| Compound | Space group | Functional | Result |
|---|---|---|---|
| Ba2SrSi6O12N2 | P-3 | DFT (r2SCAN) | mean Bader charge (Ba) 1.67 e; mean Bader charge (Sr) 1.70 e; mean Bader charge (Si) 3.29 e; mean Bader charge (O) -1.66 e; mean Bader charge (N) -2.42 e |
| manganese rhodium arsenide (Mn3RhAs4) | P2/m | DFT (r2SCAN) | mean Bader charge (Mn) 0.91 e; mean Bader charge (Rh) -0.11 e; mean Bader charge (As) -0.66 e |
| yttrium rhodium tin boride (Y3Rh9Sn3B2) | P-62m | DFT (r2SCAN) | mean Bader charge (Y) 1.72 e; mean Bader charge (Rh) -0.71 e; mean Bader charge (Sn) 0.51 e; mean Bader charge (B) -0.15 e |
| francium sodium europium iodide (Fr2NaEuI6) | Fm-3m | r2SCAN+rVV10 | mean Bader charge (Fr) 0.86 e; mean Bader charge (Na) 0.86 e; mean Bader charge (Eu) 1.70 e; mean Bader charge (I) -0.71 e |
| gold vanadium telluride (AuV2Te6) | C2/m | r2SCAN+rVV10 | mean Bader charge (Au) -0.24 e; mean Bader charge (V) 1.12 e; mean Bader charge (Te) -0.33 e |
| Ti-Sn compound TiSn2 | Fddd | DFT (r2SCAN) | mean Bader charge (Ti) 1.00 e; mean Bader charge (Sn) -0.50 e |
| ytterbium cobalt iron oxide (Yb2CoFeO6) | C2/m | r2SCAN+U | mean Bader charge (Yb) 2.15 e; mean Bader charge (Co) 1.53 e; mean Bader charge (Fe) 1.90 e; mean Bader charge (O) -1.29 e |
| Rb3Pu(PO4)2 | C2/m | r2SCAN+U | mean Bader charge (Rb) 0.88 e; mean Bader charge (Pu) 2.25 e; mean Bader charge (P) 3.85 e; mean Bader charge (O) -1.57 e |
| Sr2PtAgSn2 | Pmc21 | DFT (r2SCAN) | mean Bader charge (Sr) 1.37 e; mean Bader charge (Pt) -1.45 e; mean Bader charge (Ag) -0.77 e; mean Bader charge (Sn) -0.26 e |
| SbSe | P-3m1 | r2SCAN+rVV10 | mean Bader charge (Sb) 0.67 e; mean Bader charge (Se) -0.67 e |
| hafnium titanium nitride (Hf3TiN) | Pm-3m | DFT (r2SCAN) | mean Bader charge (Hf) 0.60 e; mean Bader charge (Ti) 0.34 e; mean Bader charge (N) -2.15 e |
| Rb3Bi(PO4)2 | P-3m1 | DFT (r2SCAN) | mean Bader charge (Rb) 0.88 e; mean Bader charge (Bi) 2.17 e; mean Bader charge (P) 3.85 e; mean Bader charge (O) -1.56 e |